Calculated properties

## YAu2GaAl (P4/nmm, #129)
DFT-r2SCAN results
reflectance trough wavelength: 410 nm
reflectivity at the dip: 43 %